formula  space group  case  functional  remark  result
HfZrZnAg  P4mm, no. 99  -  GGA-PBEsol  -  density of states within about 0.2 eV of the Fermi level 0.433 states/eV per atom; mean Fermi velocity 4.605 10⁵ m/s; shear modulus (Hill average) 35.70 GPa; Young's modulus (Hill average) 97.36 GPa; elastic constant C11 154.7 GPa; elastic constant C12 92.29 GPa
SrCa2Al  -  (110)-oriented slab, about 8 Å thick (on the ordered crystal's own axes), with La for the outermost Ca  r2SCAN meta-GGA  -  density of states within about 0.2 eV of the Fermi level 1.111 states/eV per atom
BaIrO2  Cmcm, no. 63  -1% biaxial strain in the (010) plane  rVV10+SOC  -  density of states within about 0.2 eV of the Fermi level 0.396 states/eV per atom
SrMnO3  R-3c, no. 167  no spin  DFT-LDA  -  density of states within about 0.2 eV of the Fermi level 1.192 states/eV per atom
TiBC  P63/mmc, no. 194  -  GGA-PBEsol  -  density of states within about 0.2 eV of the Fermi level 0.516 states/eV per atom; shear modulus (Hill average) 188.5 GPa; Young's modulus (Hill average) 461.9 GPa; elastic constant C11 667.6 GPa; elastic constant C12 141.7 GPa; elastic constant C13 176.7 GPa
Ti4Nb3  I4/mmm  (110) surface, 4.6 Å film  HISS  -  density of states within about 0.2 eV of the Fermi level 0.963 states/eV per atom
CaRhPtSi2  I-4m2, no. 119  -  DFT-LDA  -  density of states within about 0.2 eV of the Fermi level 0.450 states/eV per atom
AmCl3  P63/m, no. 176  -  MS-PBEl  doubtful  density of states within about 0.2 eV of the Fermi level 1.824 states/eV per atom; spin polarisation near the Fermi level 100 %
TiCoIrAl  Pmmm, no. 47  -  DFT-LDA  doubtful: the run may have ended in a false, metastable or unconverged electronic or spin state  density of states within about 0.2 eV of the Fermi level 0.869 states/eV per atom; mean Fermi velocity 2.645 10⁵ m/s; largest spin moment on one atom 0.000 μB
TiHg  P4/mmm, no. 123  (1 1 0)-oriented surface, 12.7 Å film  HSE06 hybrid DFT  -  density of states within about 0.2 eV of the Fermi level 0.464 states/eV per atom; spin polarisation near the Fermi level 8.66 %; largest spin moment on one atom 1.666 μB
NiAuSn  I4/mmm  -  GGA-PBEsol  -  density of states within about 0.2 eV of the Fermi level 0.662 states/eV per atom; shear modulus (Hill average) 28.88 GPa; Young's modulus (Hill average) 80.65 GPa; elastic constant C11 166.2 GPa; elastic constant C12 98.30 GPa; elastic constant C13 109.6 GPa
Fe2Pt  P-3m1, no. 164  at 10 GPa  optB86b-vdW  -  density of states within about 0.2 eV of the Fermi level 1.200 states/eV per atom; spin polarisation near the Fermi level -74.34 %; largest spin moment on one atom 2.725 μB
BaAg2Si2  I4/mmm, no. 139  +2% biaxial strain in the (110) plane  r²SCAN+SOC  -  density of states within about 0.2 eV of the Fermi level 0.349 states/eV per atom; energy relative to the unstrained cell 6.960 meV/atom; mean in-plane stress, positive in tension 2.476 GPa
hexagonal Sb2Te  -  -  vdW-DF-cx  -  density of states within about 0.2 eV of the Fermi level 0.077 states/eV per atom
Y5CuGa4  P4/mmm  (101) surface, 6.8 Å film  r2SCAN meta-GGA  -  density of states within about 0.2 eV of the Fermi level 0.681 states/eV per atom
Nb5AlC2  P-6m2  -  HSE12s  -  density of states within about 0.2 eV of the Fermi level 0.498 states/eV per atom